Calculated properties

hybrid DFT (HSE06) predicts that Fr3CsBr4Cl4 in Amm2 has an electron effective mass of 1.17 m_e. SCAN+rVV10 predicts that SnGeSeTe in Pmc2<sub>1</sub> has an electron effective mass of 0.29 m_e. DFT (r2SCAN) predicts that Li<sub>2</sub>Be<sub>2</sub>S<sub>3</sub> in C2/c has an electron effective mass of 0.71 m_e. hybrid DFT (HSE06) gives silver metaborate in C2/c an electron effective mass of 0.71 m_e.